Formula	Space group	Case	Theory	Remark	Result	measured
Gd₂VO₈P	I4̄m2, tetragonal	-	r²SCAN	-	principal component of the electric field gradient at the vanadium site -4.85 ×10²¹ V/m²; V-site field-gradient asymmetry parameter 0.00; absolute value of the nuclear quadrupole coupling constant of vanadium 6.10 MHz; highest V NQR frequency 1.31 MHz; principal component of the electric field gradient at the phosphorus site -0.79 ×10²¹ V/m²; P-site field-gradient asymmetry parameter 0.00	-
GaLaO₃	Imma, orthorhombic	-	HSE06	-	calculated smallest direct gap 5.30 eV; calculated band gap including spin-orbit coupling 5.20 eV	GaLaO3 (orthorhombic perovskite, Pnma): band gap = 4.4 eV
Ba2MnPt3Sn4	P-4m2	-	r²SCAN	-	magnitude of the Mn spin magnetic moment with spin-orbit coupling 4.07 μ_B; total spin moment M_spin with spin–orbit coupling (SOC) 3.83 μB per formula unit	-
BiAgPd₃	P2₁/m, monoclinic	-	r2SCAN+rVV10	-	bulk modulus B 140 GPa	-
BaCuCrSe3	P21/m	-	r²SCAN	-	Curie-Weiss temperature θCW 215 K	-
Pb₃Te₄	C2/m, monoclinic	-	HSE06	-	atomic volume 36 Å3/atom	-
Ge₆Se₅Te	C2/m, monoclinic	-	GW (G0W0@r2SCAN)	doubtful: the gap is so narrow that the bands may be crossed or inverted	calculated smallest direct gap 0.094 eV	-
Ga₈Sr₃	P1̄, triclinic	-	r²SCAN	-	lattice parameter a 4.351 Å; unit-cell parameter b 4.620 Å; c-axis length 13.19 Å	-
Cr₂Cs₃Cl₉	P6₃/mmc, hexagonal	for T = 300 K	r2SCAN+U+rVV10	-	ω at 50% κph accumulation 26 cm⁻¹; ω at 90% κph accumulation 62 cm⁻¹	-
V6CrGe	Amm2	-	r²SCAN	-	atomic volume 13 Å3/atom	-
TiCu₄Te₄	I4̄2m, tetragonal	(112)-oriented surface	r2SCAN+rVV10	-	surface formation energy 0.6 J/m^2	-
NiBaF₄	Cmc2₁, orthorhombic	(100)-oriented surface, NiBaF4-terminated, with NiBaF4 beneath	r2SCAN+U	-	lowest empty surface level below the bottom of the conduction band 0.61 eV; isotropic surface stress f (tensile positive) 0.9 N/m	-